compound, space group, method, result
Ca4N2BrF, R-3m, "diffusion Monte Carlo on cohesion (with LDA's fixed nodes, against r2SCAN)", cohesive energy correction ΔE_coh from diffusion quantum Monte Carlo -0.13 eV atom⁻¹
Zr3Pt2LiZn3, P-62m, GGA-PBEsol, average volume per atom 16.8 Å³/atom
Sm2MoO6, C2/c, r²SCAN, "root mean square displacement (RMSD) of O along the crystallographic a axis at 298 K 0.087 angstrom; b-axis RMS displacement of O at 298 K 0.088 angstrom; root mean square atomic displacement (O, ∥ c, 298 K) 0.088 angstrom"
MgPd2Sn, Fm-3m, r²SCAN, wavenumber of the lowest-lying optical phonon at the Brillouin zone centre (negative if imaginary) 96.35 cm^-1